Calculated properties

N12 predicts that AgNaSe (space group Cmme) has a volume of the conventional unit cell of 325.7 Å³, a number of formula units Z of 4 and a volume per atom of 27.14 Å³. LDA gives CdF2 (space group P-3m1) a volume of the conventional unit cell of 108.3 Å³ and a number of formula units Z of 3. SOGGA predicts that AgGe2SiP4 (space group Fmm2) has a volume of the conventional unit cell of 628.4 Å³ and a number of formula units Z of 4. PBEsol predicts that Sn3Mn13 (space group Pm-3m) (remark: doubtful) has a volume of the conventional unit cell (Z = 1) of 203.3 Å³. PET-OMAD-S (machine-learned potential) gives ZnCaSi (space group P6_3/mmc) a volume of the conventional unit cell of 122.1 Å³, a number of formula units Z of 2 and a volume per atom of 20.36 Å³. PET-OMat-S (machine-learned potential) gives ErSc (space group P-6m2) a volume of the conventional unit cell of 55.45 Å³, a number of atoms in the cell of 2 and a volume per atom of 27.72 Å³. r2SCAN gives ZnHg2MgS4 (space group I-4) a volume of the conventional unit cell of 373.8 Å³, a number of atoms in the cell of 16 and a volume per atom of 23.36 Å³. r2SCAN predicts that Hf5Sc2CsN8 (space group R-3m) has a volume of the conventional unit cell (hexagonal axes) of 617.8 Å³ and a number of formula units Z of 3. r2SCAN+D3(BJ) predicts that AlSCl (space group P-1) has a volume of the conventional unit cell (Z = 2) of 142.5 Å³. r2SCAN predicts that YCuS2 (space group P3m1) has a volume of the conventional unit cell of 80.95 Å³ and a number of atoms in the cell of 4. r2SCAN predicts that ZrSr2GeO6 (space group Fm-3m) has a volume of the conventional unit cell (40 atoms) of 498.0 Å³. HSE06 predicts that Pt2CoHf (space group P4/mmm) (remark: doubtful) has a volume of the conventional unit cell (4 atoms) of 61.39 Å³ and a volume per atom of 15.35 Å³. PBE predicts that CrAgSe2 (space group R3m) has a volume of the conventional unit cell (hexagonal axes) of 257.4 Å³, a number of formula units Z of 3 and a volume per atom of 21.45 Å³. PBEsol gives Cu3MoS4 (space group P-43m) a volume of the conventional unit cell (Z = 1) of 154.5 Å³ and a volume per atom of 19.31 Å³. PBEsol predicts that Rh3LuB (space group Pm-3m) has a volume of the conventional unit cell of 69.95 Å³ and a number of atoms in the cell of 5. PBEsol predicts that WC-type NbN has a volume of the conventional unit cell of 21.29 Å³ and a number of atoms in the cell of 2. r2SCAN predicts that Cu2HgBr2ClI (space group P1) has a volume of the conventional unit cell of 198.9 Å³, a number of formula units Z of 1 and a volume per atom of 28.42 Å³. PBE+U gives SrNi2Mn2O8 (space group R-3) a volume of the conventional unit cell (hexagonal axes) of 468.8 Å³ and a number of formula units Z of 3. r2SCAN gives SnRh (space group R-3m) a volume of the conventional unit cell (hexagonal axes, Z = 3) of 107.3 Å³. rev-vdW-DF2 predicts that InTe (space group C2/m) has a volume of the conventional unit cell of 850.7 Å³ and a number of atoms in the cell of 24. PET-OMAD-S (machine-learned potential) predicts that Hf5TiS6 (space group P-62m) has a volume of the conventional unit cell (12 atoms) of 195.7 Å³. SevenNet-l3i5 (machine-learned potential) predicts that HgZn3S3Se (space group Pm) has a volume of the conventional unit cell (8 atoms) of 181.1 Å³. r2SCAN predicts that Nb6AuIn (space group F4132) has a volume of the conventional unit cell of 1164 Å³, a number of formula units Z of 8 and a volume per atom of 18.18 Å³. PBEsol gives Ba4P2ClBr (space group P2/m) a volume of the conventional unit cell (8 atoms) of 279.8 Å³. PBE predicts that NiPdSi2 (space group Pmc2_1) has a volume of the conventional unit cell of 109.0 Å³ and a number of formula units Z of 2. AM05+U predicts that VCu3S3Se (space group R3m) has a volume of the conventional unit cell (hexagonal axes, Z = 3) of 479.7 Å³. HISS gives Ag2HgI4 (space group I-42m) a volume of the conventional unit cell of 549.9 Å³ and a number of atoms in the cell of 14. MACE-MPA-0 (machine-learned potential) predicts that PtPd3La4Si4 (space group C2) has a volume of the conventional unit cell (24 atoms) of 543.7 Å³. MACE-MPA-0 (machine-learned potential) gives Cd3AuCa (space group I4mm) a volume of the conventional unit cell (Z = 2) of 250.8 Å³. r2SCAN predicts that RuCuO4 (space group Pnc2) has a volume of the conventional unit cell (12 atoms) of 119.8 Å³. r2SCAN predicts that ZnCs6F8 (space group R-3) has a volume of the conventional unit cell (hexagonal axes, 45 atoms) of 1056 Å³ and a volume per atom of 23.46 Å³. PBEsol predicts that In2YLaO6 (space group Pmn2_1) has a volume of the conventional unit cell (Z = 2) of 267.6 Å³.